Formula  Space group  Theory  Result
GdCrO3  Pnma  PBE+U  unit cell volume 233.4 Å³; number of formula units Z 4
monoclinic ordered Ga0.75Al0.25P  Cm  PET-OMAD-S (machine-learned potential)  volume of the conventional unit cell 323.1 Å³; number of atoms in the cell 16
tetragonal cesium calcium chloride (Cs2CaCl4)  I4/mmm  DFT-LDA  volume of the conventional unit cell (14 atoms) 457.4 Å³; volume per atom 32.67 Å³
Ca6Cu2Sn  Immm  r2SCAN meta-GGA  conventional cell volume 1058 Å³; number of atoms in the cell 36
BaPt  P63/mmc  r2SCAN meta-GGA  volume of the unit cell 121.7 Å³; number of formula units Z 2; volume per atom 30.44 Å³
cubic potassium sodium iron fluoride (K2NaFeF6)  Fm-3m  DFT (PBEsol)  cell volume 572.5 Å³; number of formula units Z 4
monoclinic barium scandium oxide (Ba2Sc2O5)  C2/c  r2SCAN meta-GGA  unit-cell volume 634.3 Å³; number of formula units Z 4
Ni3In2Sb2  C2/m  DFT (PBEsol)  cell volume V (Z = 2) 247.3 Å³